| formula | symmetry | functional | result | observed |
|---|---|---|---|---|
| Nb$_{2}$CAs MAX phase | - | r²SCAN | energy above hull 0.0 meV/atom; cohesive energy 6.59 eV/atom; states at Fermi level 0.33 per eV per atom; unenhanced Sommerfeld coefficient 3.16 mJ/(mol K²); density 7.88 g/cm³ | Sommerfeld coefficient = 4.72 mJ/(mol K²) (MAX phase, low-temperature heat capacity), density = 8.025 g/cm³ (theoretical density from lattice parameters) |
| Ca$_{2}$LaZn$_{2}$Ge$_{2}$ | R$\bar{3}$m, No. 166 | r²SCAN+rVV10 | energy above hull 93 meV/atom; cohesive energy 3.48 eV/atom; states at Fermi level 0.50 per eV per atom; unenhanced Sommerfeld coefficient 8.26 mJ/(mol K²); density 4.51 g/cm³ | - |
| Sr$_{3}$O$_{2}$F | Cmcm, No. 63 | r²SCAN | energy above hull 100 meV/atom; cohesive energy 4.93 eV/atom; states at Fermi level 0.13 per eV per atom; unenhanced Sommerfeld coefficient 1.86 mJ/(mol K²); density 3.80 g/cm³ | - |
| Ba$_{2}$Au$_{5}$Ga$_{3}$ | P$\bar{4}$m2, No. 115 | r²SCAN | energy above hull 53 meV/atom; cohesive energy 3.55 eV/atom; states at Fermi level 0.33 per eV per atom; unenhanced Sommerfeld coefficient 7.7 mJ/(mol K²); density 10.47 g/cm³; formation energy with spin-orbit coupling -0.577 eV/atom | - |
| Sr$_{4}$Cu$_{6}$F$_{19}$ | I23, No. 197 | r²SCAN | energy above hull 41 meV/atom; cohesive energy 4.40 eV/atom; states at Fermi level 0.27 per eV per atom; unenhanced Sommerfeld coefficient 18.6 mJ/(mol K²); density 4.91 g/cm³ | - |
| AgAu$_{5}$Al | P4/mmm, No. 123 | r²SCAN | energy above hull 2 meV/atom; cohesive energy 3.54 eV/atom; states at Fermi level 0.26 per eV per atom; unenhanced Sommerfeld coefficient 4.34 mJ/(mol K²); density 14.87 g/cm³; formation energy with spin-orbit coupling -0.174 eV/atom | - |
| Fe$_{5}$Ga$_{2}$B$_{2}$ | Cmce, No. 64 | r²SCAN | energy above hull 74 meV/atom; cohesive energy 4.72 eV/atom; states at Fermi level 0.42 per eV per atom; unenhanced Sommerfeld coefficient 8.91 mJ/(mol K²); density 7.50 g/cm³ | - |
| Y9Al3N2 | P-3m1 | r²SCAN | energy above hull 52 meV/atom; cohesive energy 4.88 eV/atom; states at Fermi level 0.71 per eV per atom; unenhanced Sommerfeld coefficient 23.5 mJ/(mol K²); density 4.57 g/cm³ | - |
| Sc$_{2}$TaB$_{6}$ | P6/mmm, No. 191 | r²SCAN | energy above hull 0.0 meV/atom; cohesive energy 6.86 eV/atom; states at Fermi level 0.17 per eV per atom; unenhanced Sommerfeld coefficient 3.60 mJ/(mol K²); density 6.49 g/cm³; formation energy with spin-orbit coupling -0.955 eV/atom | - |
| Sc$_{2}$Nb$_{4}$Si$_{3}$C$_{3}$ | C2/c, No. 15 | r²SCAN | energy above hull 111 meV/atom; cohesive energy 6.55 eV/atom; states at Fermi level 0.35 per eV per atom; unenhanced Sommerfeld coefficient 10.0 mJ/(mol K²); density 5.58 g/cm³ | - |
| Y$_{3}$Zn$_{3}$Ga$_{2}$ | Cmcm, No. 63 | r²SCAN | energy above hull 44 meV/atom; cohesive energy 3.38 eV/atom; states at Fermi level 0.41 per eV per atom; unenhanced Sommerfeld coefficient 7.68 mJ/(mol K²); density 6.03 g/cm³ | - |
| BaMgAu2Zn2 | P-3m1 | r²SCAN | energy above hull 0.0 meV/atom; cohesive energy 2.81 eV/atom; states at Fermi level 0.46 per eV per atom; unenhanced Sommerfeld coefficient 6.48 mJ/(mol K²); density 8.43 g/cm³; formation energy with spin-orbit coupling -0.565 eV/atom | - |
| Na$_{2}$Zn$_{3}$ScF$_{12}$ | R$\bar{3}$m, No. 166 | r²SCAN | energy above hull 62 meV/atom; cohesive energy 4.04 eV/atom; states at Fermi level 0.18 per eV per atom; unenhanced Sommerfeld coefficient 7.4 mJ/(mol K²); density 2.99 g/cm³ | - |
| Ca$_{2}$PtB$_{10}$ | Pbam, No. 55 | r²SCAN | energy above hull 24 meV/atom; cohesive energy 6.02 eV/atom; states at Fermi level 0.04 per eV per atom; unenhanced Sommerfeld coefficient 1.3 mJ/(mol K²); density 4.65 g/cm³; formation energy with spin-orbit coupling -0.504 eV/atom | - |
| Zr5Ru | C2/m | r²SCAN | energy above hull 46 meV/atom; cohesive energy 5.99 eV/atom; states at Fermi level 1.16 per eV per atom; unenhanced Sommerfeld coefficient 16.38 mJ/(mol K²); density 7.27 g/cm³ | - |
| Ti$_{2}$VPd | P4$_{2}$/mmc, No. 131 | r²SCAN | energy above hull 66 meV/atom; cohesive energy 4.82 eV/atom; states at Fermi level 1.09 per eV per atom; unenhanced Sommerfeld coefficient 10.28 mJ/(mol K²); density 6.85 g/cm³ | - |